Crystal; Symmetry; Case; Method; Remark; Result
tetragonal CuO2Pd; I4_122, no. 98; -; r²SCAN+U; -; net moment 0.0 μB per atom
rhombohedral AsMg2Rh3; R-3m, no. 166; -; r2SCAN meta-GGA; -; "reflectance (450 nm) 57 %; reflectance (550 nm) 64 %; reflectance (633 nm) 62 %; reflectance (650 nm) 62 %"
rhombohedral AgAsSe2; R-3m, no. 166; holes; r²SCAN + SOC; The undoped crystal's own electrons and holes change the coefficient by 10 μV/K or more up to 10¹⁹ per cm³ at 300 K, up to 10²⁰ at 600 K and up to 10²⁰ at 900 K, and the second set's often at heavier doping and lower temperature too. Those values, of which some even have their sign reversed, hang on the gap, and on giving electrons and holes the same relaxation time. r2SCAN usually makes a gap too narrow. HSE06 gives these bands a gap of 0.36 eV; "Seebeck coefficient at 600 K (doping 1e+18 per cm³) -16 μV/K; Seebeck coefficient at 600 K (doping 1e+19 per cm³) 15 μV/K; Seebeck coefficient at 600 K (doping 1e+20 per cm³) 201 μV/K; Seebeck coefficient at 600 K (doping 1e+21 per cm³) 120 μV/K"
orthorhombic As3Ba3OTa; Pnma, no. 62; at 300 K; r²SCAN+rVV10; -; "cubic forces at classical thermal displacements percent of harmonic 18; four phonon percent of heat carrying phonons scattering 5; tunnelling percent of conductivity 6"
1T-hafnium ditelluride; -; -; r²SCAN, intrinsic part, bands filled at 300 K; -; "spin Hall conductivity in r2SCAN with the spin along its own flow 66 ħ/e S/cm; spin Hall conductivity in r2SCAN -21 ħ/e S/cm"
ZrNiZn4; Pmma; -; r2SCAN meta-GGA; -; "states at the Fermi level per eV per atom of its element (Zr 4d) 1.19; states at the Fermi level per eV per atom of its element (Ni 3d) 0.55; states at the Fermi level per eV per atom of its element (Zn 3d) 0.011"
trigonal FeMo2O8Tl; P-3m1, no. 164; -; HSE06 hybrid DFT; -; "calculated least direct gap 3.92 eV; density 4.49 g/cm³; energy above competing phases -41 meV/atom"
monoclinic thulium tantalate (TmTaO4); P2/c, no. 13; (001) surface plane, terminated by half a layer of O over half a layer of O and O, from the bulk band edges; r2SCAN meta-GGA; 4f levels left out; surface electron affinity 3.5 eV
Ni4Pd5Cu; P4/mmm; -; r2SCAN meta-GGA; -; "interband ε2 (0.5 eV) 76; interband ε2 (0.75 eV) 42; interband ε2 (1 eV) 35; interband ε2 (1.25 eV) 34; interband ε2 (1.5 eV) 29; interband ε2 (2 eV) 17"
triclinic NbSbTi3; P-1, no. 2; -; r2SCAN meta-GGA; metallic, and in good metals electrons carry most of the heat; "bulk over shear modulus 2.36; longitudinal sound speed 5.42 km/s; transverse sound speed 2.82 km/s; mean sound speed 3.16 km/s; Debye temperature 359 K; minimum lattice thermal conductivity 0.90 W/(m K)"
tetragonal Cs2F5NaNbO; I4mm, no. 107; -; r2SCAN meta-GGA; -; volume 17 Å³ per atom
orthorhombic CoSc2Zn; Cmcm, no. 63; -; r2SCAN meta-GGA; -; "unscreened plasma energy of free electrons 4.02 eV; least unscreened plasma energy over polarisations 3.66 eV; lowest plasmon 13.68 eV; sunlight absorbed by an opaque piece 48 %; daylight through a 10 nm film 29 %; width of hyperbolic range 0.00 eV"
rhombohedral AlGa3Hf8N4; R-3m, no. 166; -; DFT (PBEsol); -; energy of formation -1.2 eV per atom
Ba6In2NF; Fm-3m; -; r²SCAN+rVV10; metallic, and in good metals electrons carry most of the heat; "bulk over shear modulus 2.02; longitudinal sound speed 3.11 km/s; transverse sound speed 1.70 km/s; mean sound speed 1.89 km/s; Debye temperature 174 K; minimum lattice thermal conductivity 0.34 W/(m K)"
tetragonal AgF8SrZn2; I-4, no. 82; -; HSE06 hybrid DFT; -; calculated least direct gap 2.30 eV
orthorhombic Si6Sr; Cmcm, no. 63; (110) surface plane, terminated by 2 Si over 2 Si and Sr; r2SCAN meta-GGA; -; outer atoms move out from slab middle (Si) -0.49 Å